Within a learned potential, quasi-harmonic to first order, at constant pressure, on a structure that the potential relaxed and DFT didn't, BeB2C2 [Pbcm, orthorhombic] is found to have a heat capacity at constant pressure at 300 K by a learned potential of 56.5 J/(mol K).
Ca2MgNi3N3 [C2/c] was studied in a learned potential, quasi-harmonic to first order, at constant pressure, on a structure that the potential relaxed and DFT didn't, where its heat capacity at constant pressure at 300 K by a learned potential equals 184.5 J/(mol K).
Ho2AlSi2 [P4/mbm] was studied in a learned potential, quasi-harmonic to first order, at constant pressure, on a structure that the potential relaxed and DFT didn't, where its heat capacity at constant pressure at 300 K by a learned potential equals 115.5 J/(mol K).
Ni4BeB4 [Immm, orthorhombic] was studied in a learned potential, quasi-harmonic to first order, at constant pressure, on a structure that the potential relaxed and DFT didn't, where its heat capacity at constant pressure at 300 K by a learned potential equals 169.2 J/(mol K).